Crystal & Symmetry & Method & Result \\
\hline
BaGd2ZnO5 & No. 62 & revPBE+D3 & total spin moment per formula unit 0.00 μB \\
rock-salt MgS & - & HSE & net magnetisation per formula unit 0.00 Bohr magnetons \\
Zr3O & P63/mmc & r²SCAN & magnetic moment per formula unit 0.00 μB \\
Bi3TiNbO9 & P21 & r²SCAN & magnetic moment 0.00 μB/formula unit \\